DFT results

Q: What does r2SCAN meta-GGA give for the (101) surface of LaCuGa3 (I4mm) (ending in Ga over Cu)?
A: The work function is 4.5 eV.

Q: What does r2SCAN+rVV10 give for a (010)-oriented surface of copper germanium telluride (Cu<sub>2</sub>GeTe<sub>3</sub>) (Imm2) (outermost layer CuTe, subsurface GeTe)?
A: The work function is 4.7 eV.

Task: estimate the PBEsol+SOC result for iron cyanamide (FeCN<sub>2</sub>) (P-6m2).
Answer: density of states within about 0.4 eV of the Fermi level 0.492 states/eV per atom, largest spin moment on one atom 3.278 μB and largest orbital moment on one atom, in size 0.057 μB

Task: estimate the r2SCAN meta-GGA result for Al<sub>2</sub>O<sub>6</sub>Sb (P4<sub>2</sub>/mnm).
Answer: permittivity at 633 nm (ε1) 1.6 and permittivity at 633 nm (ε2) 1.5

Task: estimate the r2SCAN meta-GGA result for Ag<sub>3</sub>Zn<sub>8</sub> (C2/m).
Answer: formation energy 0.0 eV/atom

Task: estimate the r2SCAN meta-GGA result for interstitial H in TaNbC2 (P63/mmc).
Answer: binding energy of one added H atom -0.88 eV, volume that one added H atom takes up 2.2 Å³ and change of the cell's net moment with one H atom added 0.00 μB

Task: estimate the r2SCAN + SOC result for p-type carriers in Ge<sub>2</sub>SSe (R3m) (remark: The undoped crystal's own electrons and holes change the coefficient by 10 μV/K or more up to 10¹⁹ per cm³ at 600 K and up to 10²⁰ at 900 K, and the second set's often at heavier doping and lower temperature too. Those values, of which some even have their sign reversed, hang on the gap, and on giving electrons and holes the same relaxation time. r2SCAN usually makes a gap too narrow. HSE06 gives these bands a gap of 0.64 eV).
Answer: highest power factor over relaxation time (300 K) 6.1 ×10¹⁰ W/(m K² s), highest power factor over relaxation time (600 K) 14 ×10¹⁰ W/(m K² s) and highest power factor over relaxation time (900 K) 23 ×10¹⁰ W/(m K² s)

Task: estimate the r2SCAN+U shifted to the HSE06 gap result for o-yttrium manganate.
Answer: calculated onset above band gap 0.77 eV, onset of direct absorption at 10 per μm 2.94 eV, direct absorption at 589 nm 0.019 per μm and efficiency of an ideal solar cell 0.5 μm thick by direct absorption 6.7 %